According to r2SCAN+rVV10, tetragonal BaRu$_{2}$Sb$_{2}$ in I4/mmm, no. 139 has a unit cell volume of 240.8 Å³ and a number of atoms in the cell of 10.
According to DFT (r2SCAN), AuVO3 in Pnma has a unit cell volume (Z = 4) of 404.2 Å³.
At the hybrid DFT (HSE06) level, monoclinic Cu$_{2}$CdSiTeSe$_{3}$ in Cm, no. 8 shows a unit cell volume (16 atoms) of 384.8 Å³.
According to DFT (r2SCAN), tetragonal Ta$_{5}$W$_{4}$ in I4/mmm, no. 139 has a unit cell volume (Z = 2) of 304.7 Å³.
At the r2SCAN+D3 level, marcasite-type osmium diantimonide shows a unit cell volume of 128.2 Å³, a number of formula units Z of 2 and a volume per atom of 21.36 Å³.
At the DFT (PBEsol) level, rhombohedral Y$_{2}$SeH$_{4}$ in R-3m, no. 166 shows a unit cell volume (hexagonal axes, Z = 3) of 254.2 Å³.
At the optB88-vdW level, tetragonal AuCu$_{2}$Zn in I4/mmm, no. 139 shows a unit cell volume (8 atoms) of 112.8 Å³.
At the PET-OMat-S (machine-learned potential) level, tetragonal Ru$_{8}$Ge in I4/mmm, no. 139 shows a unit cell volume (18 atoms) of 251.3 Å³.
At the r2SCAN+rVV10 level, tetragonal Rb$_{9}$Mn$_{2}$Te$_{4}$Cl$_{5}$ in I4/mmm, no. 139 shows a unit cell volume of 1522 Å³ and a number of atoms in the cell of 40.
At the DFT (PBE) level, orthorhombic Ba$_{3}$HfTi$_{2}$O$_{9}$ in Amm2, no. 38 shows a unit cell volume of 411.0 Å³ and a number of atoms in the cell of 30.
According to optPBE-vdW, tetragonal ScMnGe in I4/mmm, no. 139 has a unit cell volume of 200.1 Å³ and a number of formula units Z of 4.
According to CHGNet 0.3.0 (machine-learned potential), orthorhombic WAs in Pnma, no. 62 has a unit cell volume (Z = 4) of 133.4 Å³ and a volume per atom of 16.67 Å³.
According to DFT (r2SCAN), trigonal Cd$_{2}$HgZn$_{3}$Te$_{6}$ in P3m1, no. 156 has a unit cell volume (12 atoms) of 382.3 Å³.
According to HSEsol, NbPd2 in I4/mmm has a unit cell volume (Z = 2) of 92.27 Å³.
At the DFT (r2SCAN) level, orthorhombic palladium diselenide shows a unit cell volume (12 atoms) of 277.1 Å³.
At the hybrid DFT (HSE06) level, monoclinic Ag$_{3}$LaGa$_{2}$O$_{6}$ in C2/m, no. 12 shows a unit cell volume of 336.8 Å³ and a number of atoms in the cell of 24.
According to DFT (r2SCAN), Y3InN in Pm-3m has a unit cell volume (5 atoms) of 111.2 Å³ and a volume per atom of 22.25 Å³.
According to HISS, orthorhombic Ba$_{2}$Ag$_{3}$Ga in Pmm2, no. 25 has a unit cell volume of 181.4 Å³, a number of formula units Z of 1 and a volume per atom of 30.23 Å³.
According to SevenNet-l3i5+D3(BJ) (machine-learned potential), P4S5 in P21/m (remark: doubtful: it relaxed to a cell whose proportions differ from the given one's by over 8%) has a unit cell volume of 392.5 Å³ and a number of formula units Z of 2.
According to r2SCAN+rVV10, rhombohedral CdGaSbSe in R3m, no. 160 has a unit cell volume (hexagonal axes) of 340.9 Å³ and a number of atoms in the cell of 12.
At the DFT (r2SCAN) level, Li2Ga7 in R3m shows a unit cell volume (hexagonal axes) of 1018 Å³, a number of atoms in the cell of 54 and a volume per atom of 18.85 Å³.
According to CHGNet 0.3.0 (machine-learned potential), GaAl3N4 in Pmn21 has a unit cell volume of 174.1 Å³ and a number of atoms in the cell of 16.
According to SOGGA, hexagonal cesium manganese bromide in P6$_{3}$/mmc, no. 194 (remark: not the ground state) has a unit cell volume (10 atoms) of 311.4 Å³.
At the PET-OMat-S (machine-learned potential) level, inverse perovskite Sc$_{3}$InN shows a unit cell volume (Z = 1) of 89.47 Å³.